* zirconium pyroarsenate in C2/c, monoclinic: DFT (r2SCAN) 2p orbital population per O atom (occupied states) 4.9, occupied O 2p band centre relative to the VBM -2.11 eV
* TaNi2Se3 in P21/m, monoclinic: r2SCAN+rVV10 3d orbital population per Ni atom (occupied states) 8.8, Ni 3d-band center vs. EF (occupied states) -1.92 eV, 5d orbital population per Ta atom (occupied states) 4.0, Ta 5d-band center vs. EF (occupied states) -3.39 eV, 4p orbital population per Se atom (occupied states) 4.4, Se 4p-band center vs. EF (occupied states) -3.94 eV
* Hf4N3 in I4/mmm, tetragonal: DFT (r2SCAN) 5d orbital population per Hf atom (occupied states) 2.6, Hf 5d-band center vs. EF (occupied states) -3.33 eV, 2p orbital population per N atom (occupied states) 4.1, N 2p-band center vs. EF (occupied states) -5.52 eV
* Zn5Ga2Al2 in Imma: DFT (r2SCAN) 3p orbital population per Al atom (occupied states) 2.7, Al 3p-band center vs. EF (occupied states) -4.35 eV
* In8Ga3Sn4 in P-4m2: DFT (r2SCAN) 4p orbital population per Ga atom (occupied states) 1.9, Ga 4p-band center vs. EF (occupied states) -4.04 eV, 5s orbital population per Sn atom (occupied states) 1.5, Sn 5s-band center vs. EF (occupied states) -6.50 eV, 5p orbital population per Sn atom (occupied states) 2.3, Sn 5p-band center vs. EF (occupied states) -3.18 eV
* RbCdGaF6 in Imma, orthorhombic: DFT (r2SCAN) 4p orbital population per Ga atom (occupied states) 0.6, occupied Ga 4p band centre relative to the VBM -3.47 eV, 2p orbital population per F atom (occupied states) 5.7, occupied F 2p band centre relative to the VBM -1.79 eV
* LaRuAl4Ge2 in P4/mmm, tetragonal: DFT (r2SCAN) 5d orbital population per La atom (occupied states) 2.1, La 5d-band center vs. EF (occupied states) -3.10 eV, 4f orbital population per La atom (occupied states) 0.2, La 4f-band center vs. EF (occupied states) -1.62 eV, 4d orbital population per Ru atom (occupied states) 7.8, Ru 4d-band center vs. EF (occupied states) -2.64 eV
* Cu2ZrTe2Se in C2/m, monoclinic: DFT (r2SCAN) 3d orbital population per Cu atom (occupied states) 9.8, occupied Cu 3d band centre relative to the VBM -2.93 eV, 4d orbital population per Zr atom (occupied states) 2.9, occupied Zr 4d band centre relative to the VBM -3.18 eV, 5s orbital population per Te atom (occupied states) 1.8, occupied Te 5s band centre relative to the VBM -11.73 eV
* La5AgSn2 in I4/mmm, tetragonal: DFT (r2SCAN) 5d orbital population per La atom (occupied states) 2.3, La 5d-band center vs. EF (occupied states) -1.31 eV, 4f orbital population per La atom (occupied states) 0.1, La 4f-band center vs. EF (occupied states) -0.93 eV, 4d orbital population per Ag atom (occupied states) 9.8, Ag 4d-band center vs. EF (occupied states) -4.54 eV
* Rb2BiPuSe4 in P2/m: r2SCAN+rVV10 4p orbital population per Rb atom (occupied states) 6.0, occupied Rb 4p band centre relative to the VBM -11.38 eV, 6s orbital population per Bi atom (occupied states) 2.0, occupied Bi 6s band centre relative to the VBM -10.52 eV, 6p orbital population per Bi atom (occupied states) 2.2, 6d orbital population per Pu atom (occupied states) 2.0
* AgIn4Ga in I4/mcm: DFT (r2SCAN) 4s orbital population per Ga atom (occupied states) 1.2, Ga 4s-band center vs. EF (occupied states) -6.11 eV, 4p orbital population per Ga atom (occupied states) 2.2, Ga 4p-band center vs. EF (occupied states) -3.98 eV
* RbInCr2O8 in C2/m, monoclinic: DFT (r2SCAN) 3d orbital population per Cr atom (occupied states) 3.9, occupied Cr 3d band centre relative to the VBM -3.45 eV, 2p orbital population per O atom (occupied states) 4.7, occupied O 2p band centre relative to the VBM -1.90 eV